Calculated properties

[r²SCAN] Hf3ZrC4 [P-6m2]: mean atomic volume = 12.6 Å³/atom
[r2SCANh] mullite-type Fe4Bi2O9: calculated direct band gap = 3.02 eV [measured: Fe4Bi2O9 (Pbam): smallest direct gap = 2.8 eV (film, optical)]